DFT results

Crystal & Space group & Functional & Spin-spiral energy gain over the lowest collinear state [meV per magnetic atom] & Deviation from collinearity of the nearest mutually rotated spins in the spin spiral [deg] \\
\hline
K$_4$Fe$_3$GaO$_8$ & Cc, monoclinic & r²SCAN+U & 6.0 & 75 \\